Calculated properties

According to PBEsol, CsK2Au3 (space group P4/mmm) has a volume of the unit cell of 186.7 Å³ and a number of formula units Z of 1.

According to r2SCAN, HfSiO4 (space group I41/amd) has a unit cell volume of 258.7 Å³ and a number of formula units Z of 4.

At the r2SCAN+SOC level, CsRbCu2F6 (space group I422, #97) shows a unit cell volume of 306.2 Å³, a number of formula units Z of 2 and a volume per atom of 15.31 Å³.

At the AM05 level, PbGe2 (space group P-3m1, #164) shows a unit cell volume (6 atoms) of 174.3 Å³ and a volume per atom of 29.05 Å³.

At the HSE06 level, CaPbSe2 (space group R-3m, #166) shows a conventional cell volume (hexagonal axes, 12 atoms) of 336.2 Å³.

According to revPBE+D3, hashemite (BaCrO4) has a unit cell volume (Z = 4) of 379.0 Å³.

At the r2SCAN+U level, K2MgMnF6 (space group P4/mmm, #123) shows a volume of the conventional unit cell of 136.7 Å³ and a number of formula units Z of 1.

At the r2SCAN level, In3Al2As5 (space group R-3m, #166) shows a cell volume V (hexagonal axes) of 632.2 Å³, a number of formula units Z of 3 and a volume per atom of 21.07 Å³.

At the r2SCAN+rVV10 level, LiHgPaCl6 (space group P-31c, #163) shows a conventional cell volume (18 atoms) of 607.7 Å³.

At the r2SCAN level, Mg2Cd3SeSTe3 (space group C2221, #20) shows a unit cell volume of 1247 Å³, a number of formula units Z of 4 and a volume per atom of 31.18 Å³.

At the r2SCAN+U level, h-HoMnO3 shows a unit cell volume of 368.1 Å³ and a number of formula units Z of 6.

According to SevenNet-l3i5 (machine-learned potential), Ta2Fe3Ga (space group P63/mmc, #194) has a volume of the unit cell (Z = 2) of 162.9 Å³.

According to r2SCAN+D3(BJ), BiSb3Te6 (space group Cm, #8) has a volume of the conventional unit cell (Z = 2) of 677.9 Å³ and a volume per atom of 33.90 Å³.

According to PBEsol, ScBiS2 (space group P1, #1) has a unit-cell volume (8 atoms) of 195.0 Å³.

At the PET-OMat-S (machine-learned potential) level, chalcopyrite AgInTe2 shows a volume of the conventional unit cell (16 atoms) of 561.3 Å³ and a volume per atom of 35.08 Å³.

At the HISS level, LaSnO (space group P4/nmm, #129) shows a volume of the unit cell of 139.3 Å³ and a number of formula units Z of 2.

At the LDA level, PbCd5Ti7O20 (space group P1, #1) shows a volume of the conventional unit cell (33 atoms) of 359.0 Å³ and a volume per atom of 10.88 Å³.

At the HSE06 level, Sc(C2H3O3N2)(OH)F (space group Cc, #9) shows a volume of the conventional unit cell (Z = 4) of 562.2 Å³.

According to r2SCAN+rVV10, Sr6Si2NH (space group P21/c, #14) has a unit cell volume (Z = 2) of 541.4 Å³.

According to r2SCAN, ZrAuIn (space group F-43m, #216) has a cell volume of 270.8 Å³, a number of atoms in the cell of 12 and a volume per atom of 22.57 Å³.

At the r2SCAN level, Hf2Pt2In (space group P4/mbm, #127) shows a unit cell volume (Z = 2) of 191.3 Å³.

At the r2SCAN+rVV10 level, Tl3Mn2NpSe6 (space group C2/m, #12) shows a volume of the unit cell of 615.6 Å³ and a number of formula units Z of 2.

According to PBEsol, VMoAl3Si (space group Pc) has a unit cell volume (12 atoms) of 172.3 Å³.

At the B3LYP level, Al2S3 (space group R-3c, #167) shows a cell volume (hexagonal axes, 30 atoms) of 529.5 Å³.